pyrite-type NiS2 (Pa-3): calculated and measured properties

Formation energy. Calculations give -0.367 eV/atom with vdW-DF3-opt2, -0.375 eV/atom with DFT (PBEsol), -0.497 eV/atom with LAK, -0.348 eV/atom with optB86b-vdW, -0.462 eV/atom with r²SCAN+D4, -0.304 eV/atom with rVV10, -0.361 eV/atom with OFR2, -0.429 eV/atom with DFT-LDA, -0.645 eV/atom with HSEsol, -0.429 eV/atom with r2SCAN meta-GGA, -0.398 eV/atom with PET-OMATPES (a learned potential that was trained on r²SCAN), at its own relaxed structure and not DFT's, -0.462 eV/atom with r²SCAN+D3, -0.246 eV/atom with DFT (PBE) and -0.233 eV/atom with MACE-MPA-0 (a learned potential that was trained on PBE), at its own relaxed structure and not DFT's. Experiment gives -131.38 kJ/mol, or -0.45388 eV/atom (formation enthalpy, cubic, 298.15 K), -131.4 kJ/mol, or -0.454 eV/atom (formation enthalpy, 298 K) and -130 kJ/mol, or -0.46 eV/atom (formation enthalpy).

Heat capacity at 300 K. Calculations give 69.27 J/(K mol NiS2) with DFT (PBEsol), 66.6 J/(K mol NiS2) with r2SCAN meta-GGA and 68.43 J/(K mol NiS2) with PET-OMAD-S (machine-learned potential). Measurements give 70.6 J/(mol K) (heat capacity, 298 K).

Density. Calculations give 4.848 g/cm³ with DFT (PBEsol), 4.42 g/cm³ with r2SCAN meta-GGA, 4.6 g/cm³ with DFT (PBE) and 4.49 g/cm³ with r²SCAN+rVV10. In the lab it is 4.435 g/cm³ (300 K), 4.45 g/cm³ (pycnometry), 4.437 g/cm³ (pyrite type, X-ray density) and 4.39 g/cm³.

Lattice constant a. Calculations give 5.603 Å with optB86b-vdW, 5.742 Å with PBE0, 5.695 Å with r2SCAN meta-GGA, 5.905 Å with vdW-DF2, 5.743 Å with HSE06 hybrid DFT, 5.469 Å with DFT-LDA, 5.716 Å with RPBE, 5.765 Å with r²SCAN0, 5.658 Å with optB88-vdW, 5.521 Å with DFT (PBEsol), 5.727 Å with r²SCANh, 5.696 Å with r²SCAN-L, 5.81 Å with BLYP and 5.638 Å with DFT (PBE). Experiment gives 5.676 Å (pyrite) and 5.67 Å (pyrite type).

Entropy at 300 K. Calculations give 77.61 J/(K mol NiS2) with DFT (PBEsol), 78.99 J/(K mol NiS2) with r2SCAN meta-GGA and 77.91 J/(K mol NiS2) with PET-OMAD-S (machine-learned potential). Measurements give 72 J/(mol K) (standard entropy, 298 K).

Bulk modulus. Calculations give 88 GPa with HSE06 hybrid DFT, 99.8 GPa with HSEsol, 91.5 GPa with r²SCAN0, 98 GPa with r²SCAN+D3, 95 GPa with DFT (PBE), 77.4 GPa with B3LYP, 89.1 GPa with PBE0, 107 GPa with vdW-DF3-opt2, 94 GPa with r2SCAN meta-GGA, 138 GPa with DFT-LDA, 121 GPa with AM05, 121 GPa with DFT (PBEsol), 104 GPa with optB86b-vdW and 89.4 GPa with r²SCAN, Reuss's bound at 300 K. Measurements give 109 GPa (vaesite, linear P-V fit to 4 GPa, static compression).